Calculated properties

formula & space group & method & remark & total spin moment per formula unit [μB] \\
\hline
VMo3S2Se6 & P3m1 & vdW-DF-cx+SOC & another spin order may be lower & 0.87 \\
Ce5Fe2B6 & R-3m & r²SCAN & - & 0.85 \\
Zr2FeCo & P4/mmm & rMS-RPBEl & - & 1.24 \\
Zr3VCN3 & Amm2 & WC & another spin order may be lower & 0.63 \\
HfTiAg3 & P4mm & r²SCAN & another spin order may be lower & 0.52 \\
Sc4TaN5 & I4/m & r²SCAN & - & 0.00 \\
MgCl2 & Pbcn & vdW-DF-cx & - & 0.00 \\
MnCr2TiO6 & R3 & GGA-PBE & - & 1.0 \\
Zr3Zn & P4/mmm & r²SCAN & - & 0.00 \\
Mg4Pd7Sb4 & P-43m & r²SCAN & - & 0.00 \\
Pd5Ni4 & Immm & r²SCAN & - & 5.26 \\
Na2CuGe2O6 & P21/c & GGA-PBEsol & another spin order may be lower & 1.00 \\